Calculated properties

Calculations on Cd4HgSSe4 [Imm2] with Stillinger-Weber (force field) yield a unit-cell volume (20 atoms) of 543.3 Å³.
Calculations on LaNO2Ti [Pmma] with DFT (r2SCAN) yield a unit-cell volume of 123.1 Å³, a number of formula units Z of 2 and a volume per atom of 12.31 Å³.
With EAM (force field), we obtain for CoFePd3 [R3m] a unit-cell volume (hexagonal axes, Z = 3) of 203.5 Å³.
Calculations on Tl2CaO4 [Cmcm] with DFT (r2SCAN) yield a unit-cell volume of 388.1 Å³, a number of atoms in the cell of 28 and a volume per atom of 13.86 Å³.
With DFT (LDA), we obtain for ScVW [Imma] (remark: doubtful) a unit-cell volume of 199.7 Å³ and a number of atoms in the cell of 12.
Calculations on AgF6K2Na [Fm-3m] with DFT (PBEsol) yield a unit-cell volume of 619.7 Å³, a number of atoms in the cell of 40 and a volume per atom of 15.49 Å³.
With MACE-MPA-0 (machine-learned potential), we obtain for GaPt2Si [P21/m] a unit-cell volume (Z = 2) of 126.6 Å³.
Calculations on Ti2PtNiSi2 [P21/m] with DFT (PBE) yield a unit-cell volume (Z = 2) of 169.3 Å³.